Formula & Space group & Theory & Bulk modulus [GPa] \\
\hline
NiPt2Ir2 & C2/m & SevenNet-l3i5 (machine-learned potential) & 238 \\
ZnNiLa2 & P21/m & r2SCAN & 37 \\
Nb3Pd & Cmmm & r2SCAN & 187 \\
C20H6F8N6O6 & P-1 & r²SCAN+rVV10 & 14 \\
MgLiNaTe2 & P3m1 & PET-OMat-S (machine-learned potential) & 23 \\
KRhO2 & Fd-3m & PET-MAD-S 1.6 (machine-learned potential) & 148 \\
PtRh2RuLa6 & R3 & r2SCAN & 49 \\
ScMgPS & Pnma & r²SCAN+rVV10 & 87 \\
ThPbRb2Se4 & P2/m & r²SCAN+rVV10 & 36 \\
ZnPt3Ag2 & P4/mmm & PBEsol & 194 \\
Ra4Sr2Se5S & C2/m & r2SCAN & 39 \\
AlBNP & C2/m & rev-vdW-DF2 & 117 \\